Simulation summary

1. MnFe3Al8 [P42/mnm]: PBEsol (remark: the magnetic order is undecided) net magnetic moment μ 0.00 Bohr magnetons per atom
2. ScTi2VB8 [Fmmm]: r2SCAN net magnetic moment μ 0.00 Bohr magnetons per atom
3. LiTiCoSn [F-43m], at the lattice parameters of LiTiRhSn: PBEsol net magnetic moment μ 0.00 Bohr magnetons per atom
4. LiEuPd2As2 [P-3m1]: r2SCAN net magnetic moment μ 0.00 Bohr magnetons per atom